crystal; symmetry; functional; remark; lattice thermal conductivity along the c axis at 300 K [W/(m K)]
MgZn5S5Se; P3m1, No. 156; DFT-PBEsol; doubtful; 8.104